First-principles data

[DFT (r2SCAN)] Hf3ZrRh4Cu4Zn4 (#23): conventional cell volume = 476.5 Å³, number of formula units Z = 2
[DFT (PBEsol)] RhNbO4 (#109): volume of the unit cell (Z = 4) = 265.9 Å³
[r²SCAN+rVV10] LuSbTe (#129): conventional cell volume = 160.3 Å³, number of formula units Z = 2
[DFT (r2SCAN)] Ga3AlP4 (R3m): volume of the unit cell (hexagonal axes) = 488.0 Å³, number of formula units Z = 3
[optB86b-vdW] Ru2Pd2SbAs (#115): unit-cell volume = 103.7 Å³, number of formula units Z = 1
[DFT (PBEsol)] Al3B4N7 (#160): unit cell volume (hexagonal axes, 42 atoms) = 329.3 Å³
[r²SCAN+rVV10] AcBiSe (#139): volume of the conventional unit cell (12 atoms) = 380.0 Å³
[optB86b-vdW] BiGeTe3 (#36): unit-cell volume (40 atoms) = 1358 Å³
[PET-MAD-S 1.6 (machine-learned potential)] KLaBr4 (#123): conventional cell volume = 205.9 Å³, number of atoms in the cell = 6
[PBE+D3(BJ)] Bi2Sb2Se3STe2 (#8): unit cell volume (40 atoms) = 1134 Å³, volume per atom = 28.35 Å³
[DFT (r2SCAN)] Ba2Mg2SnSi (#99): unit cell volume = 184.9 Å³, number of formula units Z = 1, volume per atom = 30.81 Å³
[DFT (r2SCAN)] Mg2In7 (#162): conventional cell volume = 224.9 Å³, number of atoms in the cell = 9
[RPBE] Be3ZnSTe3 (#160): unit cell volume (hexagonal axes) = 549.4 Å³, number of atoms in the cell = 24, volume per atom = 22.89 Å³
[DFT (r2SCAN)] Sc4AsSe3 (I4/mmm): volume of the unit cell = 326.7 Å³, number of atoms in the cell = 16
[DFT (PBE)] LaZrTaO6 (#149): cell volume V (9 atoms) = 132.0 Å³
[PET-OMat-S (machine-learned potential)] CoRu2Si6 (#71): cell volume = 255.6 Å³, number of atoms in the cell = 18
[r²SCAN+U] Ni2PdO4 (#65): unit cell volume (14 atoms) = 149.2 Å³
[hybrid DFT (HSE06)] Sn5GeSi3C3 (#157): conventional cell volume = 244.8 Å³, number of formula units Z = 1
[r²SCAN+U] Ca3V2O7 (#36): unit cell volume = 554.4 Å³, number of atoms in the cell = 48, volume per atom = 11.55 Å³
[revPBE+D3] L12 LaPd3: volume of the unit cell = 70.88 Å³, number of formula units Z = 1
[DFT-LDA] In4C2Ge (#160): unit cell volume (hexagonal axes) = 412.6 Å³, number of formula units Z = 3, volume per atom = 19.65 Å³
[DFT (r2SCAN)] CeNiZn (P-62m): unit cell volume = 162.1 Å³, number of formula units Z = 3
[DFT (r2SCAN)] PbSn2ZnSe4 (Pmm2): cell volume V = 214.9 Å³, number of formula units Z = 1
[PET-OMat-S (machine-learned potential)] CsBS2 (Immm): volume of the unit cell = 437.7 Å³, number of formula units Z = 4
[DFT (r2SCAN)] La6Ir4Ag (#63): unit cell volume (Z = 4) = 1251 Å³, volume per atom = 28.44 Å³
[PET-OMAD-S (machine-learned potential)] Sr2AsI (#166): unit-cell volume (hexagonal axes) = 415.7 Å³, number of formula units Z = 3
[DFT (r2SCAN)] PbZn5S4Te2 (#8): unit cell volume (Z = 2) = 585.9 Å³
[CHGNet 0.3.0 (machine-learned potential)] SbNbO4 (#65): unit-cell volume (12 atoms) = 166.7 Å³
[PET-OMat-S (machine-learned potential)] Fe3Al2Si (#164): conventional cell volume = 67.73 Å³, number of atoms in the cell = 6
[DFT (PBEsol)] ScPd2Ga2 (#164): unit-cell volume = 86.28 Å³, number of formula units Z = 1
[PET-MAD-S 1.6 (machine-learned potential)] CuGaSSe (Cc): cell volume (Z = 4) = 322.7 Å³, volume per atom = 20.17 Å³
[MACE-MPA-0 (machine-learned potential)] BeZnTe2 (Cm): unit cell volume (Z = 2) = 210.6 Å³, volume per atom = 26.33 Å³